DFT results

LiSc2Tc in Fm-3m; r²SCAN; mean atomic volume 18 Å^3/atom
AlTaCN in P3m1; LAK; mean density of states in a window of roughly ±0.2 eV centred on EF 0.410 states/eV per atom; mean Fermi velocity ⟨vF⟩ 2.761 10⁵ m/s
LiScAs2O7 in C2; HSE; calculated band gap 5.9 eV
α-Zr in P63/mmc, under 1.5 GPa pressure; GGA-PBE; minimum optical phonon frequency ω_min at the Γ point (imaginary modes negative) 70.69 cm^-1